* V2Ba3O7 (I4/mmm): r²SCAN+U total magnetic moment per atom 0.00 μB/atom
* TcBaO3 (P6_3/mmc): HSE06 hybrid DFT total magnetic moment per atom 0.00 μB/atom
* TaLi2SbO6 (R-3): r2SCAN meta-GGA total magnetic moment per atom 0.00 μB/atom
* Sr2CoMnO6 (I4/mmm): r²SCAN+U total magnetic moment per atom 0.71 μB/atom